Q: What does r2SCAN+SOC give for CB electrons in Ca3Ga2Ge4O14 [C2]?
A: The Seebeck coefficient at 300 K and a carrier concentration of 1e+18 cm⁻³ is -372 μV/K, the Seebeck coefficient at 300 K and a carrier concentration of 1e+19 cm⁻³ is -185 μV/K and the Seebeck coefficient at 300 K and a carrier concentration of 1e+20 cm⁻³ is -55 μV/K.

Q: What does r2SCAN+SOC give for CB electrons in monoclinic AlNbO4?
A: The Seebeck coefficient at 300 K and a carrier concentration of 1e+18 cm⁻³ is -622 μV/K, the Seebeck coefficient at 300 K and a carrier concentration of 1e+19 cm⁻³ is -424 μV/K, the Seebeck coefficient at 300 K and a carrier concentration of 1e+20 cm⁻³ is -230 μV/K and the Seebeck coefficient at 300 K and a carrier concentration of 1e+21 cm⁻³ is -72 μV/K.

Q: What does r2SCAN+SOC give for CB electrons in ordered Hg0.5Cd0.5S [P3m1] (remark: The undoped crystal's own electrons and holes change the coefficient by 10 μV/K or more up to 10¹⁸ per cm³ at 900 K, and the second set's often at heavier doping and lower temperature too. Those values hang on the gap, and on giving electrons and holes the same relaxation time. r2SCAN usually makes a gap too narrow. HSE06 gives these bands a gap of 1.17 eV)?
A: The Seebeck coefficient at 300 K and a carrier concentration of 1e+18 cm⁻³ is -185 μV/K and the Seebeck coefficient at 300 K and a carrier concentration of 1e+19 cm⁻³ is -61 μV/K.

Task: estimate the HSE06+SOC result for holes in PbAl2S4 [Cccm].
Answer: Seebeck coefficient at 300 K and a carrier concentration of 1e+18 cm⁻³ 620 μV/K, Seebeck coefficient at 300 K and a carrier concentration of 1e+19 cm⁻³ 422 μV/K, Seebeck coefficient at 300 K and a carrier concentration of 1e+20 cm⁻³ 230 μV/K and Seebeck coefficient at 300 K and a carrier concentration of 1e+21 cm⁻³ 71 μV/K

Task: estimate the HSE06+SOC result for CB electrons in Sr3GeO5 [P4/ncc].
Answer: Seebeck coefficient at 300 K and a carrier concentration of 1e+18 cm⁻³ -374 μV/K, Seebeck coefficient at 300 K and a carrier concentration of 1e+19 cm⁻³ -187 μV/K and Seebeck coefficient at 300 K and a carrier concentration of 1e+20 cm⁻³ -56 μV/K

Task: estimate the HSE06+SOC result for CB electrons in Ba2PdF6 [Cmce] (remark: The electrons are so heavy that they may hop rather than move in bands, which the calculation assumes).
Answer: Seebeck coefficient at 300 K and a carrier concentration of 1e+18 cm⁻³ -790 μV/K, Seebeck coefficient at 300 K and a carrier concentration of 1e+19 cm⁻³ -592 μV/K, Seebeck coefficient at 300 K and a carrier concentration of 1e+20 cm⁻³ -393 μV/K and Seebeck coefficient at 300 K and a carrier concentration of 1e+21 cm⁻³ -191 μV/K

Task: estimate the r2SCAN+SOC result for CB electrons in Sr2NbO3N [Cmcm] (remark: The undoped crystal's own electrons and holes change the coefficient by 10 μV/K or more up to 10¹⁸ per cm³ at 900 K, and the second set's often at heavier doping and lower temperature too. Those values hang on the gap, and on giving electrons and holes the same relaxation time. r2SCAN usually makes a gap too narrow. HSE06 gives these bands a gap of 1.52 eV).
Answer: Seebeck coefficient at 300 K and a carrier concentration of 1e+18 cm⁻³ -477 μV/K, Seebeck coefficient at 300 K and a carrier concentration of 1e+19 cm⁻³ -279 μV/K and Seebeck coefficient at 300 K and a carrier concentration of 1e+20 cm⁻³ -91 μV/K

Task: estimate the r2SCAN+SOC result for CB electrons in Ba2BiO4 [P1] (remark: The undoped crystal's own electrons and holes change the coefficient by 10 μV/K or more up to 10¹⁸ per cm³ at 300 K, up to 10¹⁹ at 600 K and up to 10²⁰ at 900 K, and the second set's often at heavier doping and lower temperature too. Those values hang on the gap, and on giving electrons and holes the same relaxation time. r2SCAN usually makes a gap too narrow. HSE06 gives these bands a gap of 0.59 eV).
Answer: Seebeck coefficient at 300 K and a carrier concentration of 1e+18 cm⁻³ -354 μV/K, Seebeck coefficient at 300 K and a carrier concentration of 1e+19 cm⁻³ -335 μV/K, Seebeck coefficient at 300 K and a carrier concentration of 1e+20 cm⁻³ -152 μV/K and Seebeck coefficient at 300 K and a carrier concentration of 1e+21 cm⁻³ -27 μV/K

Q: What does HSE06+SOC give for mobile holes (h⁺) in C3H3KO3 [P2_1/c] (remark: The holes are so heavy that they may hop rather than move in bands, which the calculation assumes)?
A: The Seebeck coefficient at 300 K and a carrier concentration of 1e+18 cm⁻³ is 767 μV/K, the Seebeck coefficient at 300 K and a carrier concentration of 1e+19 cm⁻³ is 568 μV/K, the Seebeck coefficient at 300 K and a carrier concentration of 1e+20 cm⁻³ is 370 μV/K and the Seebeck coefficient at 300 K and a carrier concentration of 1e+21 cm⁻³ is 170 μV/K.

Task: estimate the r2SCAN+SOC result for CB electrons in Bi4In2S9 [P-3c1] (remark: The undoped crystal's own electrons and holes change the coefficient by 10 μV/K or more up to 10¹⁹ per cm³ at 900 K, and the second set's often at heavier doping and lower temperature too. Those values hang on the gap, and on giving electrons and holes the same relaxation time. r2SCAN usually makes a gap too narrow. HSE06 gives these bands a gap of 0.86 eV).
Answer: Seebeck coefficient at 300 K and a carrier concentration of 1e+18 cm⁻³ -378 μV/K, Seebeck coefficient at 300 K and a carrier concentration of 1e+19 cm⁻³ -189 μV/K, Seebeck coefficient at 300 K and a carrier concentration of 1e+20 cm⁻³ -59 μV/K and Seebeck coefficient at 300 K and a carrier concentration of 1e+21 cm⁻³ -41 μV/K

Task: estimate the r2SCAN+SOC result for CB electrons in ordered In0.125Al0.875N [Cm].
Answer: Seebeck coefficient at 300 K and a carrier concentration of 1e+18 cm⁻³ -337 μV/K, Seebeck coefficient at 300 K and a carrier concentration of 1e+19 cm⁻³ -155 μV/K and Seebeck coefficient at 300 K and a carrier concentration of 1e+20 cm⁻³ -43 μV/K

Task: estimate the HSE06+SOC result for CB electrons in rock-salt AgBr [Fm-3m].
Answer: Seebeck coefficient at 300 K and a carrier concentration of 1e+18 cm⁻³ -298 μV/K, Seebeck coefficient at 300 K and a carrier concentration of 1e+19 cm⁻³ -123 μV/K and Seebeck coefficient at 300 K and a carrier concentration of 1e+20 cm⁻³ -32 μV/K

Q: What does r2SCAN+SOC give for CB electrons in LuAgSi [P-62m] (remark: The undoped crystal's own electrons and holes change the coefficient by 10 μV/K or more up to 10²⁰ per cm³ at 300 K, up to 10²¹ at 600 K and up to 10²¹ at 900 K, and the second set's often at heavier doping and lower temperature too. Those values hang on the overlap, and on giving electrons and holes the same relaxation time. r2SCAN can close a real gap. HSE06 gives these bands no gap)?
A: The Seebeck coefficient at 300 K and a carrier concentration of 1e+18 cm⁻³ is -12 μV/K, the Seebeck coefficient at 300 K and a carrier concentration of 1e+19 cm⁻³ is -12 μV/K, the Seebeck coefficient at 300 K and a carrier concentration of 1e+20 cm⁻³ is -13 μV/K and the Seebeck coefficient at 300 K and a carrier concentration of 1e+21 cm⁻³ is -7 μV/K.

Q: What does r2SCAN+SOC give for mobile holes (h⁺) in AgInHfS4 [Imma] (remark: The undoped crystal's own electrons and holes change the coefficient by 10 μV/K or more up to 10¹⁸ per cm³ at 900 K, and the second set's often at heavier doping and lower temperature too. Those values hang on the gap, and on giving electrons and holes the same relaxation time. r2SCAN usually makes a gap too narrow. HSE06 gives these bands a gap of 1.55 eV)?
A: The Seebeck coefficient at 300 K and a carrier concentration of 1e+18 cm⁻³ is 540 μV/K, the Seebeck coefficient at 300 K and a carrier concentration of 1e+19 cm⁻³ is 350 μV/K, the Seebeck coefficient at 300 K and a carrier concentration of 1e+20 cm⁻³ is 206 μV/K and the Seebeck coefficient at 300 K and a carrier concentration of 1e+21 cm⁻³ is 98 μV/K.

Task: estimate the r2SCAN+SOC result for mobile holes (h⁺) in BaGaAlS4 [P4/nbm].
Answer: Seebeck coefficient at 300 K and a carrier concentration of 1e+18 cm⁻³ 577 μV/K, Seebeck coefficient at 300 K and a carrier concentration of 1e+19 cm⁻³ 383 μV/K, Seebeck coefficient at 300 K and a carrier concentration of 1e+20 cm⁻³ 211 μV/K and Seebeck coefficient at 300 K and a carrier concentration of 1e+21 cm⁻³ 72 μV/K

Q: What does r2SCAN+SOC give for CB electrons in Ag2AsPSe4 [P1]?
A: The Seebeck coefficient at 300 K and a carrier concentration of 1e+18 cm⁻³ is -483 μV/K, the Seebeck coefficient at 300 K and a carrier concentration of 1e+19 cm⁻³ is -298 μV/K, the Seebeck coefficient at 300 K and a carrier concentration of 1e+20 cm⁻³ is -168 μV/K and the Seebeck coefficient at 300 K and a carrier concentration of 1e+21 cm⁻³ is -69 μV/K.

Task: estimate the HSE06+SOC result for mobile holes (h⁺) in Ca4Al2Si2O11 [C2].
Answer: Seebeck coefficient at 300 K and a carrier concentration of 1e+18 cm⁻³ 792 μV/K, Seebeck coefficient at 300 K and a carrier concentration of 1e+19 cm⁻³ 594 μV/K, Seebeck coefficient at 300 K and a carrier concentration of 1e+20 cm⁻³ 396 μV/K and Seebeck coefficient at 300 K and a carrier concentration of 1e+21 cm⁻³ 196 μV/K

Q: What does HSE06+SOC give for mobile holes (h⁺) in BaMg5Sb4 [P-3m1]?
A: The Seebeck coefficient at 300 K and a carrier concentration of 1e+18 cm⁻³ is 354 μV/K, the Seebeck coefficient at 300 K and a carrier concentration of 1e+19 cm⁻³ is 175 μV/K, the Seebeck coefficient at 300 K and a carrier concentration of 1e+20 cm⁻³ is 73 μV/K and the Seebeck coefficient at 300 K and a carrier concentration of 1e+21 cm⁻³ is 18 μV/K.

Q: What does HSE06+SOC give for mobile holes (h⁺) in NaInO2 [R-3m]?
A: The Seebeck coefficient at 300 K and a carrier concentration of 1e+18 cm⁻³ is 832 μV/K, the Seebeck coefficient at 300 K and a carrier concentration of 1e+19 cm⁻³ is 634 μV/K, the Seebeck coefficient at 300 K and a carrier concentration of 1e+20 cm⁻³ is 437 μV/K and the Seebeck coefficient at 300 K and a carrier concentration of 1e+21 cm⁻³ is 245 μV/K.

Q: What does hybrid DFT (HSE06) give for holes in TlErSe2 [R-3m]?
A: The Seebeck coefficient at 300 K and a carrier concentration of 1e+18 cm⁻³ is 333 μV/K, the Seebeck coefficient at 300 K and a carrier concentration of 1e+19 cm⁻³ is 152 μV/K and the Seebeck coefficient at 300 K and a carrier concentration of 1e+20 cm⁻³ is 43 μV/K.

Q: What does r2SCAN+SOC give for mobile holes (h⁺) in tetragonal CsPbBr3?
A: The Seebeck coefficient at 300 K and a carrier concentration of 1e+18 cm⁻³ is 291 μV/K, the Seebeck coefficient at 300 K and a carrier concentration of 1e+19 cm⁻³ is 121 μV/K and the Seebeck coefficient at 300 K and a carrier concentration of 1e+20 cm⁻³ is 37 μV/K.

Task: estimate the HSE06+SOC result for holes in nitratine (NaNO3) [R-3c] (remark: The holes are so heavy that they may hop rather than move in bands, which the calculation assumes).
Answer: Seebeck coefficient at 300 K and a carrier concentration of 1e+18 cm⁻³ 884 μV/K, Seebeck coefficient at 300 K and a carrier concentration of 1e+19 cm⁻³ 686 μV/K, Seebeck coefficient at 300 K and a carrier concentration of 1e+20 cm⁻³ 487 μV/K and Seebeck coefficient at 300 K and a carrier concentration of 1e+21 cm⁻³ 288 μV/K

Task: estimate the HSE06+SOC result for electrons in Ag2Cr2O7 [P-1].
Answer: Seebeck coefficient at 300 K and a carrier concentration of 1e+18 cm⁻³ -722 μV/K, Seebeck coefficient at 300 K and a carrier concentration of 1e+19 cm⁻³ -524 μV/K, Seebeck coefficient at 300 K and a carrier concentration of 1e+20 cm⁻³ -326 μV/K and Seebeck coefficient at 300 K and a carrier concentration of 1e+21 cm⁻³ -131 μV/K

Q: What does HSE06+SOC give for mobile holes (h⁺) in KSb2 [C2/m]?
A: The Seebeck coefficient at 300 K and a carrier concentration of 1e+18 cm⁻³ is 600 μV/K, the Seebeck coefficient at 300 K and a carrier concentration of 1e+19 cm⁻³ is 403 μV/K, the Seebeck coefficient at 300 K and a carrier concentration of 1e+20 cm⁻³ is 209 μV/K and the Seebeck coefficient at 300 K and a carrier concentration of 1e+21 cm⁻³ is 42 μV/K.

Q: What does HSE06+SOC give for mobile holes (h⁺) in SrSb2F12 [P-1] (remark: The holes are so heavy that they may hop rather than move in bands, which the calculation assumes)?
A: The Seebeck coefficient at 300 K and a carrier concentration of 1e+18 cm⁻³ is 782 μV/K, the Seebeck coefficient at 300 K and a carrier concentration of 1e+19 cm⁻³ is 583 μV/K, the Seebeck coefficient at 300 K and a carrier concentration of 1e+20 cm⁻³ is 386 μV/K and the Seebeck coefficient at 300 K and a carrier concentration of 1e+21 cm⁻³ is 192 μV/K.

Q: What does HSE06+SOC give for CB electrons in La3SbO7 [Cmcm]?
A: The Seebeck coefficient at 300 K and a carrier concentration of 1e+18 cm⁻³ is -428 μV/K, the Seebeck coefficient at 300 K and a carrier concentration of 1e+19 cm⁻³ is -235 μV/K, the Seebeck coefficient at 300 K and a carrier concentration of 1e+20 cm⁻³ is -82 μV/K and the Seebeck coefficient at 300 K and a carrier concentration of 1e+21 cm⁻³ is -21 μV/K.

Task: estimate the HSE06+SOC result for CB electrons in BaNbF7 [P2_1/m] (remark: The electrons are so heavy that they may hop rather than move in bands, which the calculation assumes).
Answer: Seebeck coefficient at 300 K and a carrier concentration of 1e+18 cm⁻³ -791 μV/K, Seebeck coefficient at 300 K and a carrier concentration of 1e+19 cm⁻³ -592 μV/K, Seebeck coefficient at 300 K and a carrier concentration of 1e+20 cm⁻³ -394 μV/K and Seebeck coefficient at 300 K and a carrier concentration of 1e+21 cm⁻³ -194 μV/K

Q: What does HSE06+SOC give for CB electrons in Ba3Ca2Si2N6 [C2/c]?
A: The Seebeck coefficient at 300 K and a carrier concentration of 1e+18 cm⁻³ is -417 μV/K, the Seebeck coefficient at 300 K and a carrier concentration of 1e+19 cm⁻³ is -226 μV/K and the Seebeck coefficient at 300 K and a carrier concentration of 1e+20 cm⁻³ is -77 μV/K.

Q: What does HSE06+SOC give for CB electrons in Y4Te3Se4 [C2/m]?
A: The Seebeck coefficient at 300 K and a carrier concentration of 1e+18 cm⁻³ is -568 μV/K, the Seebeck coefficient at 300 K and a carrier concentration of 1e+19 cm⁻³ is -375 μV/K, the Seebeck coefficient at 300 K and a carrier concentration of 1e+20 cm⁻³ is -210 μV/K and the Seebeck coefficient at 300 K and a carrier concentration of 1e+21 cm⁻³ is -76 μV/K.

Task: estimate the r2SCAN+SOC result for CB electrons in beta-Ag2MoO4.
Answer: Seebeck coefficient at 300 K and a carrier concentration of 1e+18 cm⁻³ -479 μV/K, Seebeck coefficient at 300 K and a carrier concentration of 1e+19 cm⁻³ -284 μV/K, Seebeck coefficient at 300 K and a carrier concentration of 1e+20 cm⁻³ -115 μV/K and Seebeck coefficient at 300 K and a carrier concentration of 1e+21 cm⁻³ -69 μV/K

Q: What does r2SCAN+SOC give for holes in Hg3SeS2 [Cc] (remark: The undoped crystal's own electrons and holes change the coefficient by 10 μV/K or more up to 10¹⁹ per cm³ at 300 K, up to 10²⁰ at 600 K and up to 10²⁰ at 900 K, and the second set's often at heavier doping and lower temperature too. Those values, of which some even have their sign reversed, hang on the overlap, and on giving electrons and holes the same relaxation time. r2SCAN can close a real gap)?
A: The Seebeck coefficient at 300 K and a carrier concentration of 1e+18 cm⁻³ is -31 μV/K, the Seebeck coefficient at 300 K and a carrier concentration of 1e+19 cm⁻³ is 102 μV/K, the Seebeck coefficient at 300 K and a carrier concentration of 1e+20 cm⁻³ is 172 μV/K and the Seebeck coefficient at 300 K and a carrier concentration of 1e+21 cm⁻³ is 52 μV/K.

Q: What does HSE06+SOC give for mobile holes (h⁺) in Sr6Se5S [C2/m]?
A: The Seebeck coefficient at 300 K and a carrier concentration of 1e+18 cm⁻³ is 503 μV/K, the Seebeck coefficient at 300 K and a carrier concentration of 1e+19 cm⁻³ is 307 μV/K, the Seebeck coefficient at 300 K and a carrier concentration of 1e+20 cm⁻³ is 131 μV/K and the Seebeck coefficient at 300 K and a carrier concentration of 1e+21 cm⁻³ is 39 μV/K.